formula & symmetry & method & remark & result \\
\hline
La$_{4}$Pd$_{3}$Te$_{8}$ & P$\bar{4}$m2, tetragonal & r²SCAN+rVV10 & - & average volume of lanthanum atoms by Bader partitioning 22.1 Å^3; average volume of palladium atoms by Bader partitioning 19.8 Å^3; average volume of tellurium atoms by Bader partitioning 32.3 Å^3 \\
amorphous Ta60Ba40 oxide & - & r²SCAN with HSE06's shift & a learned potential made the glass & calculated optical band gap E$_{g}$ from the Tauc plot 5.086 eV; refractive index at a wavelength of 633 nm 1.919 \\
SrTe$_{2}$ & I4/mcm, tetragonal & r²SCAN+rVV10 & - & strontium phonon band centre 104 cm⁻¹; tellurium phonon band centre 92 cm⁻¹ \\
Rb$_{6}$AuH$_{3}$Cl$_{2}$ & C2/m, monoclinic & r²SCAN+rVV10 shifted to the HSE06 gap & - & absorption threshold for vertical transitions at α = 1 μm⁻¹ 3.53 eV; calculated excess of the optical onset over the energy gap 0.01 eV; absorption threshold for vertical transitions at α = 10 μm⁻¹ 3.79 eV; direct absorption coefficient at 589 nm 0.00 per μm; ideal solar cell efficiency for a 0.5 μm thick absorber with direct absorption only 1.1 % \\